First-principles data

IrK$_{3}$O$_{4}$ (I4/mmm) by r2SCAN -> hole effective density of states (Nv) at 300 K 5.3e+20 cm^-3, separation of the two highest valence bands in the VBM spin channel 0.00 eV, absolute VBM↑–VBM↓ separation 0.87 eV